DFT results

Calculations on 2H-vanadium(IV) selenide in P6_3/mmc with optB86b-vdW yield an energy barrier for interlayer sliding of 1.93 meV/Å² and an energy barrier for interlayer sliding at the more resistant gap if two exist of 1.93 meV/Å².

Calculations on hexagonal magnesium tellurite in P6_322 with r²SCAN+rVV10 yield an energy barrier for interlayer sliding of 3.58 meV/Å² and an energy barrier for interlayer sliding at the more resistant gap if two exist of 3.58 meV/Å².

Calculations on InGe6Te8 in R-3 with r²SCAN+rVV10 yield an energy barrier for interlayer sliding of 9.93 meV/Å² and an energy barrier for interlayer sliding at the more resistant gap if two exist of 9.93 meV/Å².

Calculations on monoclinic CsCu2Sb in C2/m with vdW-DF3-opt2 yield an energy barrier for interlayer sliding of 0.07 meV/Å² and an energy barrier for interlayer sliding at the more resistant gap if two exist of 0.07 meV/Å².

With r²SCAN+rVV10, we obtain for monoclinic HfTeSe4 in P2/m an energy barrier for interlayer sliding of 1.83 meV/Å² and an energy barrier for interlayer sliding at the more resistant gap if two exist of 1.83 meV/Å².

Calculations on 4Hb-TaS2 in P63/mmc with r²SCAN+rVV10 yield an energy barrier for interlayer sliding of 2.52 meV/Å² and an energy barrier for interlayer sliding at the more resistant gap if two exist of 2.52 meV/Å².

With r²SCAN+rVV10, we obtain for RuVTe3 in P21/m an energy barrier for interlayer sliding of 4.85 meV/Å².

With r²SCAN+rVV10, we obtain for trigonal Ba2As in P-3m1 an energy barrier for interlayer sliding of 0.64 meV/Å² and an energy barrier for interlayer sliding at the more resistant gap if two exist of 0.64 meV/Å².

Calculations on trigonal Ti15S28 in P321 with r²SCAN+rVV10 yield an energy barrier for interlayer sliding of 0.07 meV/Å² and an energy barrier for interlayer sliding at the more resistant gap if two exist of 0.07 meV/Å².

With r²SCAN+D4, we obtain for orthorhombic silicon monotelluride in Cmc2_1 an energy barrier for interlayer sliding of 5.22 meV/Å².